Task: estimate the DFT-HSE06 result for AsRuTe [P2₁/c] (+3.6% shear deformation between [100] and [010]).
Answer: theoretical Eg^dir 1.859 eV, strain energy Es 8.709 meV per atom and shear stress τ 3.973 GPa

Task: estimate the r2SCAN+U, at the ground state's structure result for strontium lutetium oxide [Pnma].
Answer: predicted Ce³⁺ 5d level position below the host CBM 0.39 eV

Q: What does DFT-r2SCAN give for a MgNbRu₂(1 0 1) slab [P4/mmm] (terminated by half a plane of Mg, with Ru beneath)?
A: The specific surface energy is 2.43 J/m^2.

Task: estimate the r2SCAN+rVV10 result for monolayer MoS₂ on an As (011̄2) electrode.
Answer: unrelaxed work of separation W_sep 0.389 J/m^2, interfacial separation d_int 3.219 Å, contact work function 4.591 eV and change in E_vac after adding the 2D layer 0.023 eV

Q: What does r2SCAN+rVV10 give for monolayer α-In2Se3 (octahedral In down) on Ti2CCl2?
A: The unrelaxed work of separation W_sep is 0.244 J/m^2, the interfacial separation d_int is 3.426 Å, the contact work function is 4.643 eV and the change in E_vac after adding the 2D layer is -0.676 eV.

Q: What does DFT (LDA) give for B2 VRu [Pm-3m] (+3% biaxial strain in the (110) plane)?
A: The near-Fermi-level density of states (DOS, window half-width ≈ 0.2 eV) is 1.821 states/eV per atom and the ⟨vF⟩ is 2.750 10⁵ m/s.

Task: estimate the DFT (LDA) result for neutral V_{S} (site 2 of 3) in In₄S₃Te [Pm] (32-atom supercell, referenced to the pure elements) (remark: doubtful: it includes the strain energy of another functional's geometry).
Answer: ΔEf 2.65 eV

Task: estimate the r2SCAN+rVV10 result for C9H9Br3 [P-1].
Answer: E above hull 117 meV per atom, cohesion energy 4.57 eV atom⁻¹ and density 2.45 g/cc

Task: estimate the DFT-PBEsol result for GaInO₃ [R3c] (biaxially strained by +0.75% in the (0001) plane).
Answer: wavenumber of the lowest-lying optical phonon at the Brillouin zone centre (negative if imaginary) 131.7 cm⁻¹, Tr(κL)/3 at 300 K 9.253 W/mK, κL perpendicular to c at 300 K 9.154 W/mK, κph ∥ c at 300 K 9.450 W/mK and isotopically pure lattice thermal conductivity κ_pure at 300 K, averaged over x, y and z 9.275 W/mK

Task: estimate the DFT-PBEsol result for BaSrCaB2O6 [Cm].
Answer: transverse sound velocity vt of the polycrystalline aggregate 2.962 km/s and ΘD (elastic) 419.9 K

Task: estimate the BEEF-vdW result for S_{O} (site 3 of 3) in La₃O₃Sn [P1̄] (1-in-12 replacement) (remark: doubtful: it includes the strain energy of another functional's geometry).
Answer: substitution energy 2.54 eV

Task: estimate the WC result for Cu₆Ni₅ [C2/m].
Answer: near-Fermi-level density of states (DOS, window half-width ≈ 0.4 eV) 1.242 states/eV per atom

Task: estimate the PET-OMat-S (machine-learned potential) result for Al₆CoSi₂ [P6̄2m].
Answer: GH 35.91 GPa, VRH Young's modulus 95.10 GPa, c11 159.2 GPa, c12 76.16 GPa, c13 56.17 GPa and c33 126.4 GPa

Q: What does DFT-r2SCAN give for a self-localized hole in H₇LiMg₂Ru [P6₃/mmc]?
A: The trapping energy E_trap is 0.97 eV, the height of the level above the top of the valence band is 2.42 eV, the distortion energy E_dist is 1.45 eV and the hopping energy barrier E_hop is 0.20 eV.

Task: estimate the DFT-r2SCAN result for Mo₄Sc₂Si₅ [Ibam].
Answer: unscreened Drude plasma energy 2.38 eV, minimum Drude plasma frequency over polarization directions 1.59 eV, energy of the lowest plasmon mode 19.90 eV, opaque-surface solar absorptance α_sol 48 %, visible light transmittance of a 10 nm film 19 % and spectral extent of optical hyperbolicity 0.00 eV

Task: estimate the r2SCAN+rVV10 result for AsBiS₃ [Pnma].
Answer: cell volume per atom 23.5 Å³ per atom